Calculated properties

titanium(IV) oxide(B) by PBE+U => conventional cell volume (Z = 8) 301.4 Å³